At the PBEsol level, MnCr$_{2}$P$_{3}$ [P$\bar{3}$m1] shows a unit cell volume of 142.8 Å³ and a number of formula units Z of 2.

According to r2SCAN, Al$_{3}$Ir$_{2}$Mg [Cmmm] has a unit cell volume of 211.0 Å³, a number of atoms in the cell of 12 and a volume per atom of 17.58 Å³.

According to PET-OMAD-S (machine-learned potential), GaPd$_{6}$Mg [P4/mmm] has a unit cell volume (Z = 1) of 117.0 Å³.

According to HSE06, Lu$_{3}$Na$_{3}$Te$_{2}$O$_{12}$ [P1] has a unit cell volume (20 atoms) of 246.2 Å³.

According to PBE, face-centered cubic Au has a unit cell volume of 71.88 Å³ and a number of atoms in the cell of 4.

At the HSE06 level, Zr5Mo2 [I4/mmm] shows a unit cell volume (Z = 2) of 290.9 Å³.

At the r2SCAN level, AcGe$_{3}$ [P6$_{3}$/mmc] shows a unit cell volume (8 atoms) of 188.9 Å³.

At the PET-OMAD-S (machine-learned potential) level, LaLi$_{2}$CsI$_{6}$ [R3] shows a unit cell volume (hexagonal axes) of 1134 Å³, a number of atoms in the cell of 30 and a volume per atom of 37.80 Å³.

According to PBE+D3(BJ), GaIn$_{5}$Se$_{6}$ [Cm] has a unit cell volume of 683.7 Å³ and a number of atoms in the cell of 24.

At the PET-OMAD-S+D3(BJ) (machine-learned potential) level, SnC [P6$_{3}$/mmc] shows a unit cell volume of 83.16 Å³, a number of formula units Z of 2 and a volume per atom of 20.79 Å³.

At the PBE level, Y3Sc2N5 [R-3m] shows a unit cell volume (hexagonal axes, Z = 3) of 403.4 Å³.

At the rVV10 level, Pd$_{4}$FeMn$_{3}$ [P4/mmm] (remark: not the ground state) shows a unit cell volume (8 atoms) of 120.2 Å³.

At the PBEsol level, CsTlCu2Br4 [I222] shows a unit cell volume of 531.8 Å³, a number of formula units Z of 2 and a volume per atom of 33.24 Å³.

According to r2SCAN50, Ga3AlPAs3 [Pmm2] has a unit cell volume of 173.0 Å³, a number of formula units Z of 1 and a volume per atom of 21.62 Å³.

According to rigid-ion Morse (force field), spinel Co$_{2}$SiO$_{4}$ has a unit cell volume of 542.8 Å³ and a number of formula units Z of 8.

At the PBE level, In$_{2}$SbP [P$\bar{4}$m2] shows a unit cell volume of 124.9 Å³ and a number of formula units Z of 1.

At the HSE06 level, AlMo$_{5}$ [P2/m] shows a unit cell volume (6 atoms) of 91.31 Å³.

At the PBEsol level, Nb$_{3}$AsP$_{2}$ [Fdd2] shows a unit cell volume (48 atoms) of 770.8 Å³.

At the r2SCAN level, ZnBaSb$_{2}$O$_{5}$ [Pbcm] shows a unit cell volume of 722.9 Å³, a number of formula units Z of 4 and a volume per atom of 20.08 Å³.

At the HSE06 level, HfV5 [Cmmm] shows a unit cell volume (12 atoms) of 176.0 Å³.

According to r2SCAN, Ta3Co [P4/mmm] has a unit cell volume of 65.28 Å³, a number of formula units Z of 1 and a volume per atom of 16.32 Å³.

At the r2SCAN level, Zn$_{7}$Cd$_{24}$CuO$_{32}$ [Cm] shows a unit cell volume (Z = 2) of 1919 Å³.

According to r2SCAN+SOC, Ag2Ga3Al3 [R32] has a unit cell volume (hexagonal axes, 24 atoms) of 407.5 Å³ and a volume per atom of 16.98 Å³.

At the PET-OMat-S (machine-learned potential) level, NiCo$_{5}$Fe$_{6}$ [Cmmm] shows a unit cell volume of 275.5 Å³, a number of atoms in the cell of 24 and a volume per atom of 11.48 Å³.

According to r2SCAN+U, AgTiS$_{2}$O$_{8}$ [C2/m] has a unit cell volume (Z = 2) of 315.6 Å³ and a volume per atom of 13.15 Å³.

According to SevenNet-l3i5 (machine-learned potential), CuI$_{2}$Br [P2$_{1}$/m] has a unit cell volume of 275.3 Å³ and a number of atoms in the cell of 8.

According to PET-OMat (a learned potential that was trained on PBE), at its own relaxed structure and not DFT's, C15 ZrMo2 [Fd-3m] has a unit cell volume of 441.4 Å³, a number of formula units Z of 8 and a volume per atom of 18.39 Å³.

According to r2SCAN, RhAgS$_{2}$ [P$\bar{3}$m1] has a unit cell volume of 68.80 Å³ and a number of atoms in the cell of 4.

According to PBE, AlPt$_{3}$Lu$_{3}$Si$_{2}$ [P$\bar{6}$2m] has a unit cell volume of 161.0 Å³ and a number of atoms in the cell of 9.

At the PBEsol level, CoZnC$_{4}$N$_{4}$Se$_{4}$ [I$\bar{4}$] shows a unit cell volume of 590.9 Å³, a number of formula units Z of 2 and a volume per atom of 21.10 Å³.

According to PBEsol, spinel Si$_{3}$N$_{4}$ has a unit cell volume (Z = 8) of 464.7 Å³.

According to vdW-DF3-opt1, InPb$_{2}$O$_{3}$F [P4/nmm] has a unit cell volume of 222.9 Å³, a number of atoms in the cell of 14 and a volume per atom of 15.92 Å³.